zinc blende GeSi, substitutional Ni on the Si site (Ni_{Si}) by r2SCAN with HSE06 band edges (remark: further charges may be stable) → number of singly occupied orbitals in the -1 charge state 1
Sr2GaAlSe5 (Cmc21), Mg on Ga's site by r2SCAN+rVV10 with HSE06 band edges (remark: further charges may be stable) → number of singly occupied orbitals in the 0 charge state 1, number of singly occupied orbitals in the -1 charge state 0.00
MgZn3Se4 (I-42m), Zn-on-Se antisite defect (Zn_{Se}) by r2SCAN with HSE06 band edges → number of singly occupied orbitals in the +2 charge state 0.00, number of singly occupied orbitals in the +1 charge state 1, number of singly occupied orbitals in the 0 charge state 0.00, number of singly occupied orbitals in the -1 charge state 1
titanium niobium oxide (Cm), O vacancy (V_{O}), site 2a at 0.54 0 0.55 by r2SCAN with HSE06 band edges (remark: further charges may be stable; By its imaginary polar vibration the perfect crystal would distort at 0 K, and these numbers are for the undistorted form) → number of singly occupied orbitals in the +2 charge state 0.00, number of singly occupied orbitals in the +1 charge state 1
CdZnSe2 (Pmn21), Zn vacancy by r2SCAN+rVV10 with HSE06 band edges (remark: further charges may be stable) → number of singly occupied orbitals in the +2 charge state 0.00, number of singly occupied orbitals in the -1 charge state 1, number of singly occupied orbitals in the -2 charge state 0.00
Te2O3F2 (P-1), substitutional N on the O site (N_{O}), site 2i at 0.39 0.15 0.07 by r2SCAN+rVV10 with HSE06 band edges (remark: further charges may be stable) → number of singly occupied orbitals in the +1 charge state 0.00, number of singly occupied orbitals in the 0 charge state 1, number of singly occupied orbitals in the -1 charge state 0.00
Mg6ZrO8 (Fm-3m), O vacancy (V_{O}), site 24e at 0.24 0 0 by r2SCAN with HSE06 band edges (remark: The perfect crystal gains by a distortion that a defect or a carrier set off in another calculation, so it is probably unstable at 0 K, and these numbers are for the undistorted form) → number of singly occupied orbitals in the +2 charge state 0.00, number of singly occupied orbitals in the +1 charge state 1, number of singly occupied orbitals in the 0 charge state 0.00, number of singly occupied orbitals in the -1 charge state 1
diamond-cubic germanium, substitutional Br (Br_{Ge}) by r2SCAN with HSE06 band edges (remark: further charges may be stable) → number of singly occupied orbitals in the +2 charge state 1, number of singly occupied orbitals in the +1 charge state 0.00, number of singly occupied orbitals in the 0 charge state 1, number of singly occupied orbitals in the -1 charge state 0.00
SbOF3 (P-1), O-on-F antisite defect (O_{F}), site 2i at 0.23 0.56 0.52 by r2SCAN+rVV10 with HSE06 band edges (remark: further charges may be stable) → number of singly occupied orbitals in the +1 charge state 0.00, number of singly occupied orbitals in the 0 charge state 1, number of singly occupied orbitals in the -1 charge state 0.00
Sr2ZrO4 (Pbam), Sr vacancy (V_{Sr}) by r2SCAN with HSE06 band edges → number of singly occupied orbitals in the +4 charge state 0.00, number of singly occupied orbitals in the +2 charge state 0.00, number of singly occupied orbitals in the +1 charge state 1, number of singly occupied orbitals in the 0 charge state 0.00, number of singly occupied orbitals in the -1 charge state 1, number of singly occupied orbitals in the -2 charge state 0.00
strontium selenite (P21/m), substitutional Na on the Sr site (Na_{Sr}) by r2SCAN with HSE06 band edges (remark: further charges may be stable) → number of singly occupied orbitals in the 0 charge state 1, number of singly occupied orbitals in the -1 charge state 0.00
La3GaO6 (Cmc21), O vacancy, site 8b at 0.16 0.01 0.27 by r2SCAN with HSE06 band edges (remark: further charges may be stable) → number of singly occupied orbitals in the +2 charge state 0.00, number of singly occupied orbitals in the +1 charge state 1, number of singly occupied orbitals in the 0 charge state 0.00